calcium gallate (space group Fd-3m) by DFT-PBEsol → unit cell volume (Z = 8) 656.6 Å³
SbSeCl (space group C2) by rVV10 → cell volume V (Z = 8) 705.2 Å³, volume per atom 29.38 Å³
MgAl2O4 (space group I41/amd) by DFT-r2SCAN → unit cell volume (84 atoms) 777.8 Å³, volume per atom 9.260 Å³
SrLaCuSe3 (space group P21/m) by DFT-HSE06 → volume of the unit cell 332.1 Å³, number of formula units Z 2
AlB3PSbAs2 (space group Cm) by DFT-PBEsol → unit-cell volume (Z = 4) 522.9 Å³, volume per atom 16.34 Å³
Ca2Ga2S5 (space group P-3m1) by BEEF-vdW → conventional cell volume (9 atoms) 216.5 Å³, volume per atom 24.06 Å³
molybdenum triboride (space group R-3m) by optB88-vdW → unit cell volume (hexagonal axes) 222.1 Å³, number of atoms in the cell 24
EuSiO2(OH)2 (space group C2) by DFT-r2SCAN → unit cell volume 181.9 Å³, number of formula units Z 2
CaPbTeO6 (space group P312) by DFT-r2SCAN → volume of the conventional unit cell 126.3 Å³, number of formula units Z 1, volume per atom 14.03 Å³
Ca2IrGa2 (space group C2/c) by DFT-r2SCAN → conventional cell volume 433.0 Å³, number of formula units Z 4
Mn2CrBrCl5 (space group Pmn21) by r2SCAN+U+rVV10 → unit cell volume 411.1 Å³, number of atoms in the cell 18
Y3Sn (space group P42/n) by DFT-r2SCAN → unit cell volume (Z = 8) 979.8 Å³, volume per atom 30.62 Å³
magnesium metagermanate (space group Cm) by MACE-MPA-0 (machine-learned potential) → cell volume V (Z = 4) 225.1 Å³, volume per atom 11.26 Å³
Sc3ZnC (space group Pm-3m) by DFT (LDA) → conventional cell volume 85.83 Å³, number of atoms in the cell 5
CaZr4(PO4)6 (space group R-3) by DFT-r2SCAN → cell volume V (hexagonal axes) 1538 Å³, number of atoms in the cell 105
In3Ga4SbAs6 (space group Cm) by DFT-PBEsol → unit cell volume (Z = 2) 721.0 Å³, volume per atom 25.75 Å³